According to DFT (r2SCAN), HgIn$_{4}$As$_{4}$O (R3m, #160) has a unit cell volume (hexagonal axes) of 793.2 Å³, a number of atoms in the cell of 30 and a volume per atom of 26.44 Å³. According to PBE+U, Rb$_{2}$Fe$_{2}$Zn$_{4}$O$_{7}$ (P4$_{2}$/mnm, #136) has a cell volume V of 425.1 Å³ and a number of formula units Z of 2. According to hybrid DFT (HSE06), SnMgSe$_{2}$ (Pmc2$_{1}$, #26) has a cell volume (Z = 2) of 259.7 Å³ and a volume per atom of 32.46 Å³. At the DFT-PBEsol level, MnPtO4 (I41md) (remark: not the ground state) shows a unit-cell volume (Z = 4) of 239.6 Å³. At the DFT-PBE level, Pb$_{2}$MnHgO$_{4}$ (P4/mmm, #123) shows a unit cell volume (8 atoms) of 145.9 Å³. At the DFT (r2SCAN) level, Pb3Ge2Sn (I-4m2) shows a unit cell volume of 407.7 Å³ and a number of atoms in the cell of 12. At the PET-OMat-S (machine-learned potential) level, HgMg$_{2}$Se$_{2}$Te (P3m1, #156) shows a cell volume of 181.6 Å³ and a number of atoms in the cell of 6. At the r2SCAN+rVV10 level, Tl$_{2}$Hg$_{3}$Se$_{3}$S (C2, #5) shows a unit-cell volume (Z = 4) of 976.7 Å³. At the DFT-PBE level, SnPbGe3SiN8 (Pm) shows a volume of the conventional unit cell (14 atoms) of 191.8 Å³. At the DFT (r2SCAN) level, Nb$_{5}$Cu (P4/mmm, #123) shows a unit-cell volume (6 atoms) of 101.8 Å³. According to DFT (r2SCAN), Y$_{6}$TaO$_{12}$ (R-3, #148) has a unit cell volume (hexagonal axes) of 771.2 Å³, a number of atoms in the cell of 57 and a volume per atom of 13.53 Å³. According to PET-OMat-S (machine-learned potential), SrMg$_{6}$Ga$_{2}$ (P4/mmm, #123) has a unit cell volume (Z = 1) of 214.4 Å³. At the DFT (r2SCAN) level, ordered Ta$_{0.5}$Nb$_{0.5}$C (R-3m, #166) shows a volume of the unit cell (hexagonal axes) of 134.2 Å³ and a number of atoms in the cell of 12. At the DFT-PBE level, Ba$_{2}$SrZr$_{3}$O$_{9}$ (P-3m1, #164) shows a volume of the unit cell (15 atoms) of 224.8 Å³. According to SevenNet-l3i5 (machine-learned potential), ScSb2Se2S2Br (C2/m) has a cell volume (16 atoms) of 425.5 Å³ and a volume per atom of 26.59 Å³. According to DFT (r2SCAN), La$_{3}$InTe$_{6}$ (Cmc2$_{1}$, #36) has a unit cell volume (Z = 4) of 1496 Å³ and a volume per atom of 37.40 Å³. At the r2SCAN+D3(BJ) level, ScYAsSb (R3m, #160) shows a unit cell volume (hexagonal axes) of 294.6 Å³ and a number of formula units Z of 3. According to hybrid DFT (HSE06), MgCuTeF (P4/nmm) has a unit-cell volume of 134.6 Å³ and a number of formula units Z of 2. According to DFT (r2SCAN), Al (aluminum) (Fm-3m, #225) has a unit cell volume of 63.49 Å³ and a number of atoms in the cell of 4. At the DFT (r2SCAN) level, RbPO$_{3}$ (rubidium metaphosphate) (P-42$_{1}$c, #114) shows a volume of the unit cell of 652.4 Å³ and a number of atoms in the cell of 40. According to DFT-PBEsol, wolframite-type nickel molybdate has a unit-cell volume (12 atoms) of 122.9 Å³. According to WC, BaLa2Cu (P4mm) has a unit cell volume of 128.2 Å³, a number of formula units Z of 1 and a volume per atom of 32.04 Å³. At the rMS-RPBEl level, LiMgPtSb (F-43m) shows a unit cell volume (Z = 4) of 274.4 Å³ and a volume per atom of 17.15 Å³. At the r2SCAN+D3 level, K2O2 (Cmce) shows a cell volume V (16 atoms) of 294.7 Å³. At the SevenNet-0 (machine-learned potential) level, NbTaC (P21/m) shows a unit-cell volume of 85.17 Å³, a number of atoms in the cell of 6 and a volume per atom of 14.19 Å³. At the DFT-PBE level, LiRhIn$_{2}$ (Fm-3m, #225) shows a unit cell volume of 278.1 Å³ and a number of atoms in the cell of 16. According to PET-OMat-S (machine-learned potential), Mg$_{2}$Cd$_{5}$S$_{5}$Se$_{2}$ (Cm, #8) has a unit-cell volume of 734.5 Å³, a number of formula units Z of 2 and a volume per atom of 26.23 Å³. According to PET-OMAD-S+D3(BJ) (machine-learned potential), TeS2 (C2) (remark: doubtful: it relaxed to a cell whose proportions differ from the given one's by over 8%) has a unit-cell volume of 133.9 Å³ and a number of atoms in the cell of 6. According to DFT-PBEsol, Sc$_{3}$Zr$_{2}$TiCo$_{6}$ (Cmmm, #65) has a unit cell volume of 352.7 Å³ and a number of atoms in the cell of 24. According to DFT (r2SCAN), GdAlTe$_{2}$ (P1, #1) has a unit cell volume of 109.1 Å³ and a number of atoms in the cell of 4. At the r2SCAN+SOC level, BaCaPt2N2 (P-4m2) shows a cell volume V of 112.6 Å³ and a number of atoms in the cell of 6. According to AM05, CdSiF$_{6}$ (Fm-3m, #225) has a volume of the conventional unit cell (32 atoms) of 484.2 Å³ and a volume per atom of 15.13 Å³.